When Fe2RuOsP8 in C2/m is calculated with HSE06, the mean bond length at the Ru site for 6-fold coordination is 2.342 Å and the mean bond length at the Os site for 6-fold coordination is 2.346 Å.